Simulation summary

| formula | space group | method | electron m* (∥ b) [m_0] | electron effective mass me* along the c direction [m_0] | electron effective mass along a [m_0] |
|---|---|---|---|---|---|
| orthorhombic Cs5IBr4 | Immm | r²SCAN+rVV10 | 0.38 | 0.38 | 0.39 |